With r2SCAN+rVV10 with HSE06 band edges, we obtain for Fm-3m MgO(100) on R-3m RbLuO2(0001) a valence band offset ΔEv (positive if lower in RbLuO₂) of -3.84 eV and a conduction band offset ΔEc (positive if lower in RbLuO₂) of -2.31 eV. Calculations on InMgBaGe₂ [I4̄m2, No. 119] with r2SCAN yield a Ge-site Vzz of -13.0 ×10²¹ V/m², an asymmetry parameter η of the Ge EFG tensor of 0.63, a Ge NQCC (absolute value) of 61.4 MHz and a highest pure quadrupole resonance frequency of germanium of 9.90 MHz. With r2SCAN+rVV10, we obtain for FeVTe3 [P21/m] a second-order elastic constant C11 of 35.2 GPa, a second-order elastic constant C12 of 13.2 GPa, a second-order elastic constant C13 of 16.0 GPa, a second-order elastic constant C22 of 68.6 GPa, a second-order elastic constant C23 of 16.7 GPa and a second-order elastic constant C33 of 68.7 GPa. With r2SCAN, we obtain for the Li interstitial (Liᵢ) in amorphous tellurium-oxygen (33.3 at.% Te and 66.7 at.% O) (site average, Fermi energy at the valence-band edge, relative to body-centred cubic lithium) (remark: the same calculation in HSE06 failed its lab check; a learned potential made the glass) a formation energy for q = +1 of -3.99 eV and a formation energy for q = 0 of -1.65 eV.